r2SCAN meta-GGA predicts that NdCuSb₂ in P4/nmm has a unit cell volume (8 atoms) of 192.8 Å³. HSE06 hybrid DFT gives Nb₆CN₂ in P3̄1m a unit cell volume (9 atoms) of 120.7 Å³. DFT (PBE) predicts that Ta₃VN₄O₄ in Cm has a unit cell volume (24 atoms) of 317.9 Å³ and a volume per atom of 13.25 Å³. DFT (PBEsol) predicts that Mn₃NiS₆ in R3̄ has a cell volume (hexagonal axes, 30 atoms) of 448.7 Å³ and a volume per atom of 14.96 Å³. vdW-DF2 gives CuAu-ordered CuInS2 in P-4m2 a volume of the unit cell (Z = 1) of 97.20 Å³ and a volume per atom of 24.30 Å³. HSE06+D3(BJ) predicts that zirconium triselenide in P2₁/m has a unit cell volume of 179.6 Å³, a number of formula units Z of 2 and a volume per atom of 22.45 Å³. r2SCAN meta-GGA gives Cs₂AgAuBr₅Cl in Fmm2 a unit-cell volume of 1346 Å³ and a number of atoms in the cell of 40. r²SCAN+rVV10 predicts that Y2Ni6B in Fm-3m has a conventional cell volume (36 atoms) of 464.3 Å³. r2SCAN meta-GGA gives AgCdZnAlTe₄ in I4̄ a unit cell volume (16 atoms) of 499.0 Å³. SevenNet-0 (machine-learned potential) predicts that ZnCdSn₂O₆ in R3 has a unit-cell volume (hexagonal axes, 30 atoms) of 372.6 Å³ and a volume per atom of 12.42 Å³. SevenNet-l3i5 (machine-learned potential) predicts that PdPtCo₂O₄ in C2/m has a unit cell volume of 173.0 Å³ and a number of formula units Z of 2. r2SCAN meta-GGA predicts that Zr₃Ti in Cmcm has a unit cell volume (16 atoms) of 352.3 Å³ and a volume per atom of 22.02 Å³.